Computed values

HSE run on TiAg2 (P6/mmm) finished: cell volume V = 51.32 Å³, number of formula units Z = 1
r²SCAN run on SrCaCuGe2Si (Fmmm) finished: cell volume V = 1068 Å³, number of formula units Z = 8
PBE0 run on Fr2KLaI6 (Fm-3m) finished: cell volume V = 2217 Å³, number of formula units Z = 4
PET-OMAD-S (machine-learned potential) run on wurtzite CdSe (P63mc) finished: cell volume V (4 atoms) = 112.6 Å³
r²SCAN+rVV10 run on Ba2MgZnS4 (Cm) finished: cell volume V = 403.4 Å³, number of formula units Z = 2, volume per atom = 25.21 Å³
r²SCAN run on RhCu7 (Fm-3m) finished: cell volume V (32 atoms) = 378.3 Å³
r²SCAN+SOC run on SrPdSb (P63/mmc) finished: cell volume V (6 atoms) = 164.1 Å³
GGA-PBEsol run on SrCaCu4O4 (I-4m2) finished: cell volume V = 273.2 Å³, number of formula units Z = 2
TM run on Ag3VTe4 (P-43m) finished: cell volume V = 244.3 Å³, number of formula units Z = 1
PET-MAD-S 1.6 (machine-learned potential) run on WAlSe4 (C2/m) finished: cell volume V = 521.9 Å³, number of formula units Z = 4
PET-MAD-S 1.6 (machine-learned potential) run on Ag2CuSbSe4 (I-42m) finished: cell volume V (16 atoms) = 412.4 Å³
r²SCAN run on MgRhF6 (R-3) finished: cell volume V (hexagonal axes, 24 atoms) = 292.8 Å³
PET-OMat-S (machine-learned potential) run on CdHg3STe3 (Amm2) finished: cell volume V = 547.8 Å³, number of atoms in the cell = 16, volume per atom = 34.24 Å³
GGA-PBEsol run on TaNi2Ga (Fm-3m) finished: cell volume V (16 atoms) = 205.9 Å³
r²SCAN run on zinc oxide (ZnO) (Cmmm) finished: cell volume V = 127.7 Å³, number of formula units Z = 6
PET-OMAD-S (machine-learned potential) run on Zr2MoSi2 (P4/mbm) finished: cell volume V (Z = 2) = 167.0 Å³
rVV10 run on NbGaN2 (P3m1) finished: cell volume V = 52.17 Å³, number of formula units Z = 1, volume per atom = 13.04 Å³
r²SCAN run on alpha′-calcium borohydride finished: cell volume V = 443.1 Å³, number of atoms in the cell = 44
GGA-PBEsol run on VCd2Ge (P4/mmm) finished: cell volume V (Z = 1) = 69.96 Å³
GGA-PBE run on ScB3N4 (P-43m) finished: cell volume V (8 atoms) = 63.22 Å³, volume per atom = 7.902 Å³
r²SCAN+U run on MnP2O7 (P-1) finished: cell volume V = 236.4 Å³, number of atoms in the cell = 20
SevenNet-l3i5 (machine-learned potential) run on Cs5HF4 (C2/m) finished: cell volume V = 592.0 Å³, number of formula units Z = 2
GGA-PBE run on NaCu3HfS4 (P-43m) finished: cell volume V (9 atoms) = 193.0 Å³
GGA-PBE run on Mn4SSeTe2 (R3m) finished: cell volume V (hexagonal axes) = 667.9 Å³, number of formula units Z = 3
HSE run on Rb2K2ZnP2 (R-3m) finished: cell volume V (hexagonal axes, 21 atoms) = 771.8 Å³, volume per atom = 36.75 Å³
vdW-DF3-opt2 run on PbSn3S4 (Cmmm) finished: cell volume V = 398.0 Å³, number of atoms in the cell = 16
r²SCAN run on Sr5Mg3 (P4/mmm) finished: cell volume V (8 atoms) = 334.6 Å³, volume per atom = 41.83 Å³
SCAN run on AlB2-type scandium diboride finished: cell volume V (3 atoms) = 29.97 Å³
SevenNet-l3i5 (machine-learned potential) run on AuGa3 (Pm-3n) finished: cell volume V = 149.2 Å³, number of formula units Z = 2
r²SCAN+D3(BJ) run on Au3PO4 (P-3m1) finished: cell volume V = 224.5 Å³, number of atoms in the cell = 16, volume per atom = 14.03 Å³
r²SCAN+D3(BJ) run on Y2ZrN3 (P-3m1) finished: cell volume V (Z = 1) = 80.82 Å³
DFT-LDA run on CeNi2Al3 (P6/mmm) finished: cell volume V (Z = 1) = 92.17 Å³